First-principles data

crystalline Ir3Hf on amorphous Al2O3 with 2 O/nm² between them was studied in r²SCAN (remark: a learned potential made the glass), where its work function of the parted electrode equals 4.622 eV and its unrelaxed work of separation equals 3.195 J/m².

Within r²SCAN, quartz-type BPO4 in P3121 (remark: signs depend on the cell's orientation) is found to have a Pockels coefficient (r11) of -0.46 pm/V and a Pockels coefficient (r41) of -0.08 pm/V.

ordered In0.25Ga0.25Al0.5Sb in Cm, monoclinic was studied in PBEsol, where its volume equals 30.3 Å³/atom.

BaTe3 in Pmm2, orthorhombic was studied in r2SCAN+rVV10, where its absorption of a small sphere in water (400 to 700 nm) equals 15 μm²/μm³ and its absorption of a small sphere in water (700 to 1350 nm) equals 9.1 μm²/μm³.

Within r²SCAN, K2NpSbO6 in Fm-3m, cubic is found to have a nearest neighbours (Sb–O) of 1.99 Å, a nearest neighbours (Np–O) of 2.14 Å and a nearest neighbours (K–O) of 2.92 Å.

Within r²SCAN, Sr12Ag6In in Im-3 is found to have a mean Bader charge (Sr) of 1.11 e, a mean Bader charge (Ag) of -1.57 e and a mean Bader charge (In) of -2.86 e.

Cu2SiSTe2 in I4mm, tetragonal was studied in PBEsol, where its formation energy equals 0.00 eV/atom.

Pt2ZrGa in P63/mmc, hexagonal was studied in r²SCAN, where its quadrupole coupling size (Ga) equals 45.1 MHz and its highest NQR line (Ga) equals 22.6 MHz.